Calculated properties

Crystal & Space group & Functional & Remark & Result \\
\hline
CuGaHfSe3 & Cmcm, No. 63 & r2SCAN shifted to the HSE06 gap & - & calculated excess of the optical onset over the energy gap 0.16 eV; direct absorption onset at α = 10 μm⁻¹ 2.42 eV; linear absorption coefficient (direct transitions, 589 nm) 6.2 per μm; ideal PCE at 0.5 μm absorber thickness (direct transitions only) 28.0 % \\
EuH8Mg2Os & P-3m1, No. 164 & r2SCAN shifted to the HSE06 gap & - & calculated excess of the optical onset over the energy gap 0.37 eV; direct absorption onset at α = 10 μm⁻¹ 3.00 eV; linear absorption coefficient (direct transitions, 589 nm) 0.00 per μm; ideal PCE at 0.5 μm absorber thickness (direct transitions only) 10.6 % \\
AgAlO4Zn2 & I-42m, No. 121 & r2SCAN shifted to the HSE06 gap & - & calculated excess of the optical onset over the energy gap 0.55 eV; direct absorption onset at α = 10 μm⁻¹ 4.20 eV; linear absorption coefficient (direct transitions, 589 nm) 0.00 per μm; ideal PCE at 0.5 μm absorber thickness (direct transitions only) 9.2 % \\
AsBa2CuO & P21/m, No. 11 & r2SCAN+rVV10 shifted to the HSE06 gap & - & calculated excess of the optical onset over the energy gap 0.08 eV; direct absorption onset at α = 10 μm⁻¹ 2.16 eV; linear absorption coefficient (direct transitions, 589 nm) 5.3 per μm; ideal PCE at 0.5 μm absorber thickness (direct transitions only) 30.4 % \\
BiIrP & P21/c, No. 14 & r2SCAN shifted to the HSE06 gap & - & calculated excess of the optical onset over the energy gap 0.26 eV; direct absorption onset at α = 10 μm⁻¹ 1.02 eV; linear absorption coefficient (direct transitions, 589 nm) 43 per μm; ideal PCE at 0.5 μm absorber thickness (direct transitions only) 10.0 % \\
Y3AmS6 & P21/m & r2SCAN shifted to the HSE06 gap & - & calculated excess of the optical onset over the energy gap 0.00 eV; direct absorption onset at α = 10 μm⁻¹ 1.27 eV; linear absorption coefficient (direct transitions, 589 nm) 5.6 per μm; ideal PCE at 0.5 μm absorber thickness (direct transitions only) 33.1 % \\
BaO6Ru2 & Pbam, No. 55 & r2SCAN shifted to the HSE06 gap & - & calculated excess of the optical onset over the energy gap 0.28 eV; direct absorption onset at α = 10 μm⁻¹ 2.45 eV; linear absorption coefficient (direct transitions, 589 nm) 1.2 per μm; ideal PCE at 0.5 μm absorber thickness (direct transitions only) 19.9 % \\
spinel CrFeO4Zn & Imma, No. 74 & r2SCAN+U shifted to the HSE06 gap & - & calculated excess of the optical onset over the energy gap 0.42 eV; direct absorption onset at α = 10 μm⁻¹ 3.63 eV; linear absorption coefficient (direct transitions, 589 nm) 0.00 per μm; ideal PCE at 0.5 μm absorber thickness (direct transitions only) 5.0 % \\
FeNpO6Zn2 & P-1, No. 2 & r2SCAN+U shifted to the HSE06 gap & - & calculated excess of the optical onset over the energy gap 1.39 eV; direct absorption onset at α = 10 μm⁻¹ 3.35 eV; linear absorption coefficient (direct transitions, 589 nm) 0.00 per μm; ideal PCE at 0.5 μm absorber thickness (direct transitions only) 1.2 % \\
CoCrS3 & P21/m & r2SCAN shifted to the HSE06 gap & - & calculated excess of the optical onset over the energy gap 0.58 eV; direct absorption onset at α = 10 μm⁻¹ 1.67 eV; linear absorption coefficient (direct transitions, 589 nm) 30 per μm; ideal PCE at 0.5 μm absorber thickness (direct transitions only) 15.2 % \\
K2SrOsO5 & Immm & r2SCAN shifted to the HSE06 gap & - & calculated excess of the optical onset over the energy gap 0.32 eV; direct absorption onset at α = 10 μm⁻¹ 2.31 eV; linear absorption coefficient (direct transitions, 589 nm) 0.00 per μm; ideal PCE at 0.5 μm absorber thickness (direct transitions only) 16.5 % \\
CrS3Sn & R-3, No. 148 & r2SCAN+rVV10 shifted to the HSE06 gap & - & calculated excess of the optical onset over the energy gap 0.56 eV; direct absorption onset at α = 10 μm⁻¹ 2.30 eV; linear absorption coefficient (direct transitions, 589 nm) 3.4 per μm; ideal PCE at 0.5 μm absorber thickness (direct transitions only) 18.1 % \\
orthorhombic MnO3Tm & - & r2SCAN+U shifted to the HSE06 gap & 4f levels left out & calculated excess of the optical onset over the energy gap 0.77 eV; direct absorption onset at α = 10 μm⁻¹ 2.96 eV; linear absorption coefficient (direct transitions, 589 nm) 0.026 per μm; ideal PCE at 0.5 μm absorber thickness (direct transitions only) 6.4 % \\
Br8K2Th & C2/m, No. 12 & r2SCAN+rVV10 shifted to the HSE06 gap & - & calculated excess of the optical onset over the energy gap 0.53 eV; direct absorption onset at α = 10 μm⁻¹ 3.71 eV; linear absorption coefficient (direct transitions, 589 nm) 0.00 per μm \\
CeCs2Np2S6 & C2/m, No. 12 & r2SCAN+rVV10 shifted to the HSE06 gap & - & calculated excess of the optical onset over the energy gap 0.00 eV; direct absorption onset at α = 10 μm⁻¹ 2.18 eV; linear absorption coefficient (direct transitions, 589 nm) 1.2 per μm; ideal PCE at 0.5 μm absorber thickness (direct transitions only) 22.5 % \\
Ca6PoSe5 & C2/m & r2SCAN shifted to the HSE06 gap+SOC & - & calculated excess of the optical onset over the energy gap 0.57 eV; direct absorption onset at α = 10 μm⁻¹ 3.77 eV; linear absorption coefficient (direct transitions, 589 nm) 0.00 per μm; ideal PCE at 0.5 μm absorber thickness (direct transitions only) 5.4 % \\
AsCdNTh & R-3m, No. 166 & r2SCAN shifted to the HSE06 gap & - & calculated excess of the optical onset over the energy gap 0.56 eV; direct absorption onset at α = 10 μm⁻¹ 2.77 eV; linear absorption coefficient (direct transitions, 589 nm) 2.6 per μm; ideal PCE at 0.5 μm absorber thickness (direct transitions only) 18.8 % \\
Ba2ZnSnS5 & Cmc21 & r2SCAN+rVV10 shifted to the HSE06 gap & - & calculated excess of the optical onset over the energy gap 0.35 eV; direct absorption onset at α = 10 μm⁻¹ 3.23 eV; linear absorption coefficient (direct transitions, 589 nm) 1.6 per μm; ideal PCE at 0.5 μm absorber thickness (direct transitions only) 23.4 % \\
ordered Ga0.5Al0.5Sb & P-4m2, No. 115 & r2SCAN+rVV10 shifted to the HSE06 gap & - & calculated excess of the optical onset over the energy gap 0.22 eV; direct absorption onset at α = 10 μm⁻¹ 2.28 eV; linear absorption coefficient (direct transitions, 589 nm) 3.7 per μm; ideal PCE at 0.5 μm absorber thickness (direct transitions only) 24.6 % \\
Na2S6SeV3 & Amm2, No. 38 & r2SCAN shifted to the HSE06 gap & - & calculated excess of the optical onset over the energy gap 0.23 eV; direct absorption onset at α = 10 μm⁻¹ 1.25 eV; linear absorption coefficient (direct transitions, 589 nm) 33 per μm; ideal PCE at 0.5 μm absorber thickness (direct transitions only) 23.8 % \\
AsCsCuK & P21/m, No. 11 & r2SCAN+rVV10 shifted to the HSE06 gap & - & calculated excess of the optical onset over the energy gap 0.53 eV; direct absorption onset at α = 10 μm⁻¹ 2.41 eV; ideal PCE at 0.5 μm absorber thickness (direct transitions only) 22.8 % \\
MnS14Si2Y6 & P3, No. 143 & r2SCAN shifted to the HSE06 gap & - & calculated excess of the optical onset over the energy gap 0.15 eV; direct absorption onset at α = 10 μm⁻¹ 3.78 eV; linear absorption coefficient (direct transitions, 589 nm) 0.00 per μm; ideal PCE at 0.5 μm absorber thickness (direct transitions only) 8.1 % \\
CuNaTe3U & Cmcm, No. 63 & r2SCAN+rVV10 shifted to the HSE06 gap & - & calculated excess of the optical onset over the energy gap 0.40 eV; direct absorption onset at α = 10 μm⁻¹ 2.07 eV; linear absorption coefficient (direct transitions, 589 nm) 15 per μm; ideal PCE at 0.5 μm absorber thickness (direct transitions only) 19.3 % \\
AgCuTe3Zr & C2/m, No. 12 & r2SCAN+rVV10 shifted to the HSE06 gap & - & calculated excess of the optical onset over the energy gap 0.13 eV; direct absorption onset at α = 10 μm⁻¹ 1.52 eV; linear absorption coefficient (direct transitions, 589 nm) 29 per μm; ideal PCE at 0.5 μm absorber thickness (direct transitions only) 20.1 % \\
Ag5Br2S4Sb & Amm2, No. 38 & r2SCAN shifted to the HSE06 gap & - & calculated excess of the optical onset over the energy gap 0.15 eV; direct absorption onset at α = 10 μm⁻¹ 2.43 eV; linear absorption coefficient (direct transitions, 589 nm) 5.2 per μm; ideal PCE at 0.5 μm absorber thickness (direct transitions only) 24.2 % \\
Cl4InKSn & I4mm, No. 107 & r2SCAN+rVV10 shifted to the HSE06 gap & - & calculated excess of the optical onset over the energy gap 0.00 eV; linear absorption coefficient (direct transitions, 589 nm) 0.00 per μm; ideal PCE at 0.5 μm absorber thickness (direct transitions only) 19.7 % \\
HgK2Se4Zn2 & C2/m, No. 12 & r2SCAN+rVV10 shifted to the HSE06 gap & - & calculated excess of the optical onset over the energy gap 0.93 eV; direct absorption onset at α = 10 μm⁻¹ 3.21 eV; linear absorption coefficient (direct transitions, 589 nm) 0.28 per μm; ideal PCE at 0.5 μm absorber thickness (direct transitions only) 11.6 % \\
C14H12CoN4O5 & C2/m, No. 12 & r2SCAN+rVV10 shifted to the HSE06 gap & - & calculated excess of the optical onset over the energy gap 0.16 eV; direct absorption onset at α = 10 μm⁻¹ 4.36 eV; linear absorption coefficient (direct transitions, 589 nm) 0.00 per μm; ideal PCE at 0.5 μm absorber thickness (direct transitions only) 16.3 % \\
AlCOSc & R-3m, No. 166 & r2SCAN shifted to the HSE06 gap & - & calculated excess of the optical onset over the energy gap 1.75 eV; direct absorption onset at α = 10 μm⁻¹ 3.00 eV; linear absorption coefficient (direct transitions, 589 nm) 0.00 per μm; ideal PCE at 0.5 μm absorber thickness (direct transitions only) 2.9 % \\
Li3PaSn2Se6 & C2/m & r2SCAN shifted to the HSE06 gap & - & calculated excess of the optical onset over the energy gap 0.49 eV; direct absorption onset at α = 10 μm⁻¹ 2.35 eV; linear absorption coefficient (direct transitions, 589 nm) 1.9 per μm; ideal PCE at 0.5 μm absorber thickness (direct transitions only) 17.4 % \\
NaAgSnBr6 & P312 & r2SCAN+rVV10 shifted to the HSE06 gap & - & calculated excess of the optical onset over the energy gap 0.59 eV; direct absorption onset at α = 10 μm⁻¹ 4.14 eV; linear absorption coefficient (direct transitions, 589 nm) 0.085 per μm; ideal PCE at 0.5 μm absorber thickness (direct transitions only) 9.6 % \\
AgFLaP & P4/nmm, No. 129 & r2SCAN shifted to the HSE06 gap & - & calculated excess of the optical onset over the energy gap 0.08 eV; direct absorption onset at α = 10 μm⁻¹ 2.23 eV; linear absorption coefficient (direct transitions, 589 nm) 3.6 per μm; ideal PCE at 0.5 μm absorber thickness (direct transitions only) 9.9 % \\